DFT-r2SCAN predicts that Am2CrGa6 (space group Fm-3m) has an Am local moment of 6.39 μ_B and a Cr local moment of -3.18 μ_B.
DFT-r2SCAN predicts that MnNiCuGa (space group F$\bar{4}$3m) has a Mn local moment of 3.72 μ_B, a Ni local moment of 0.33 μ_B, a Cu local moment of 0.06 μ_B and a Ga local moment of -0.05 μ_B.